According to r2SCAN+rVV10, RbMnPaSe3 in Cmcm has a magnetic moment per formula unit of 3.0 μB.
At the DFT (r2SCAN) level, Ti12Ga3Sn in Pmmm shows a magnetic moment per formula unit of 0.00 μB.
According to r2SCANh, HfPtGe in P63mc has a magnetic moment per formula unit of 0.00 μB.
According to PBEsol+SOC, La6IrO12 in R-3 (remark: other calculations of this phase find no net moment) has a magnetic moment per formula unit of 2.59 μB.
At the r2SCAN+U level, MgMoO4 in P-1 shows a magnetic moment per formula unit of 0.00 μB.
At the r2SCAN+rVV10 level, HgCd2Br6 in R-3m shows a magnetic moment per formula unit of 0.00 μB.
According to DFT (r2SCAN), ScCoIn in Pnma has a magnetic moment per formula unit of 0.00 μB.
According to r2SCAN+rVV10, CuHg4Se5 in I-4m2 has a magnetic moment per formula unit of 0.00 μB.
At the r2SCAN+rVV10 level, NaUO3F in R3m shows a magnetic moment per formula unit of 0.00 μB.
At the DFT (r2SCAN) level, CoAu6Al in P4/mmm (remark: not the ground state) shows a magnetic moment per formula unit of 0.00 μB.
According to DFT (LDA), CsUAuS3 in Cmcm has a magnetic moment per formula unit of 2.00 μB.
According to HSE06+D3, Cu2ZnSiTe4 in Pmn21 has a magnetic moment per formula unit of 0.00 μB.
According to DFT (r2SCAN), VRh5Ga4 in Cmmm has a magnetic moment per formula unit of 0.15 μB.
At the r2SCAN+rVV10 level, TlInAl2As4 in I-4 shows a magnetic moment per formula unit of 0.00 μB.
According to DFT (r2SCAN), SrPd2Tl2 in I4/mmm has a magnetic moment per formula unit of 0.00 μB.
According to r2SCAN+rVV10, PbTaO4 in P2/c has a magnetic moment per formula unit of 0.00 μB.
According to DFT-PBE, Sr3Co4Ga4 in I-43m (remark: other calculations of this phase find no net moment) has a magnetic moment per formula unit of 1.62 μB.
At the DFT (r2SCAN) level, Rb3CaMgSbO6 in C2 shows a magnetic moment per formula unit of 0.00 μB.
According to DFT (r2SCAN), Na6CuCl8 in I4/mmm has a magnetic moment per formula unit of 0.00 μB.
According to hybrid DFT (HSE06), Ca8Ga12O25(O2) in Amm2 has a magnetic moment per formula unit of 0.00 μB.
At the r2SCAN+U level, La3LuCu28O48 in Fm-3 shows a magnetic moment per formula unit of 0.00 μB.
At the DFT-PBE level, MoBeB2 in C2/m shows a magnetic moment per formula unit of 0.00 μB.
At the LAK level, MnCoNi4Al4 in P4mm (remark: another spin order may be lower) shows a magnetic moment per formula unit of 5.37 μB.
According to DFT (r2SCAN), Nb10O23 in C2/m has a magnetic moment per formula unit of 0.70 μB.